DFT results

Task: estimate the r²SCAN+U result for the (010) surface plane of VZnO3 [Cmcm] (O termination above ZnV).
Answer: displacement of surface oxygen atoms away from the middle of the slab -0.02 Å